First-principles data

We ran Meep, on r2SCAN with the gap of HSE06 on orthorhombic CdTiN$_{2}$ in #33 and found that its polarization extinction ratio (PER) of the wire grid at 248 nm is 46.4 dB and its wire-grid transmission for the passed polarisation at 248 nm is 39 %. When tetragonal Ca$_{4}$LaBiTe$_{4}$ in #87 (gap: HSE06, wavelength: 248, period: 100, width: 30, height: 150) is calculated with an index that was given by hand (remark: with an index that was given by hand), the polarization extinction ratio (PER) of the wire grid at 248 nm is 62.9 dB, the wire-grid transmission for the passed polarisation at 248 nm is 41 %, the refractive index n of the film at 248 nm is 2.80 and the imaginary refractive index k of the film at 248 nm is 1.61. When γ-GeTe in Pnma is calculated with Meep, on r2SCAN+rVV10 with the gap of HSE06, the polarization extinction ratio (PER) of the wire grid at 248 nm is 16.2 dB and the wire-grid transmission for the passed polarisation at 248 nm is 49 %. We ran Meep, on r2SCAN+U with the gap of HSE06 on trigonal K$_{3}$V$_{3}$O$_{8}$ in #164 and found that its polarization extinction ratio (PER) of the wire grid at 248 nm is 6.2 dB and its wire-grid transmission for the passed polarisation at 248 nm is 78 %. When Sc2SnO in Pnma is calculated with Meep, on r2SCAN, the polarization extinction ratio (PER) of the wire grid at 248 nm is 23.2 dB and the wire-grid transmission for the passed polarisation at 248 nm is 44 %.